Calculated properties

compound  space group  theory  result
Ti(N3)Cl3  P-1  r²SCAN+rVV10  hydrostatic pressure coefficient of the energy gap -46.0 meV/GPa; calculated slope of E_g versus the natural logarithm of volume 0.54 eV; calculated direct band gap deformation potential ∂E_g,dir/∂ln V 0.55 eV; bulk modulus (K) 11.8 GPa
Ra2CrTaO6  Fm-3m  r²SCAN+U  spacing between the uppermost valence band and the next one of like spin 0.21 eV
Nd3Co13B2  P6/mmm  r²SCAN+DMFT at 600 K with a fixed double counting, paramagnetic, with an assumed rate for phonons  electrical resistivity at 600 K from dynamical mean-field theory 86 μΩ-cm
La3CI6  P-1  r²SCANh  calculated minimum direct band gap 1.23 eV; ρ 4.80 g/cm³; signed distance to the hull of all other phases (positive above) 31 meV atom⁻¹